Computed values

formula & symmetry & method & result \\
\hline
tetragonal Bi2CuNaO2Se2 & P-4m2 & LAK & unit cell volume 155.6 Å³; number of atoms in the cell 8 \\
hexagonal SnSi2 & P6/mmm & r2SCAN meta-GGA & volume of the unit cell 60.77 Å³; number of formula units Z 1 \\
monoclinic Nb2MnSr6O12 & C2/m & PBE+U & volume of the conventional unit cell (42 atoms) 638.4 Å³ \\
B2 PdLu & - & HSE06 hybrid DFT & cell volume 40.78 Å³; number of formula units Z 1 \\